We ran PET-OMat-S (machine-learned potential) on zinc-blende ZnS and found that its conventional cell volume is 161.6 Å³ and its number of formula units Z is 4.

When CuPt-ordered Ga2AsSb (R3m) is calculated with PET-MAD-S 1.6 (machine-learned potential), the unit-cell volume (hexagonal axes) is 310.1 Å³ and the number of formula units Z is 3.

We ran DFT (r2SCAN) on BaAl(BO3)F2 (BABF) (P-62c) and found that its conventional cell volume (Z = 2) is 193.8 Å³ and its volume per atom is 12.11 Å³.

When TiNiAl2 (Pmn21) is calculated with DFT (PBEsol), the unit cell volume (Z = 2) is 111.6 Å³.

When Li3Ti8B18 (P-6m2) is calculated with r²SCAN+rVV10, the unit cell volume is 270.3 Å³, the number of atoms in the cell is 29 and the volume per atom is 9.320 Å³.

When Pb2Sb2Te5 (P-3m1) is calculated with HSE06+D3, the unit-cell volume (Z = 1) is 281.1 Å³.

When ordered Hf1.5Zr0.5NS (P3m1) is calculated with DFT (PBEsol), the volume of the conventional unit cell (8 atoms) is 113.2 Å³.

We ran r²SCANh on cubic Ca3AsN and found that its cell volume is 106.4 Å³ and its number of atoms in the cell is 5.

When La2FeAlO6 (P4/mmm) is calculated with DFT (r2SCAN) (remark: doubtful), the unit-cell volume is 114.3 Å³ and the number of atoms in the cell is 10.

We ran MACE-MPA-0 (machine-learned potential) on 51R-silicon carbide and found that its cell volume (hexagonal axes) is 1078 Å³ and its number of atoms in the cell is 102.

We ran DFT (PBEsol) on In5N3As2 (R-3m) and found that its unit cell volume (hexagonal axes) is 489.9 Å³ and its number of atoms in the cell is 30.

We ran DFT (r2SCAN) on Er20Ru5RhPt54 (I4) and found that its cell volume is 2674 Å³ and its number of formula units Z is 2.

When ErFeZn2 (P-3m1) is calculated with DFT (r2SCAN), the unit cell volume (24 atoms) is 416.4 Å³.

We ran DFT (r2SCAN) on Rb2LaCu3F12 (R-3m) and found that its unit-cell volume (hexagonal axes) is 797.6 Å³ and its number of atoms in the cell is 54.

We ran r²SCAN+rVV10 on TaMoSe4 (P-6m2) and found that its unit-cell volume (Z = 1) is 129.4 Å³ and its volume per atom is 21.57 Å³.

When TiAgZnIn (P4mm) is calculated with DFT (r2SCAN), the conventional cell volume is 69.30 Å³, the number of atoms in the cell is 4 and the volume per atom is 17.32 Å³.

We ran DFT (r2SCAN) on AuPO4 (C2/c) and found that its cell volume V (Z = 4) is 338.3 Å³ and its volume per atom is 14.10 Å³.

When Mo (molybdenum) (Im-3m) is calculated with BEEF-vdW, the cell volume V is 31.74 Å³ and the number of atoms in the cell is 2.

We ran DFT (r2SCAN) on K2CdGeSe2S2 (C2) and found that its cell volume (Z = 2) is 420.9 Å³ and its volume per atom is 26.30 Å³.

We ran DFT (r2SCAN) on YH3 (yttrium trihydride) (Fm-3m) and found that its unit cell volume is 137.1 Å³ and its number of formula units Z is 4.

When Sr2CuWO6 (strontium copper tungstate) (C2/m) is calculated with DFT (PBEsol), the conventional cell volume (Z = 2) is 248.8 Å³.

We ran DFT (r2SCAN) on Li5CuSi3O9 (P21) and found that its cell volume V (Z = 2) is 362.2 Å³ and its volume per atom is 10.06 Å³.

When NbS3-I (P-1) is calculated with vdW-DF3-opt2, the volume of the conventional unit cell (16 atoms) is 303.0 Å³.

When Ca3Mg (P4/mmm) is calculated with DFT (r2SCAN), the unit cell volume is 149.5 Å³ and the number of formula units Z is 1.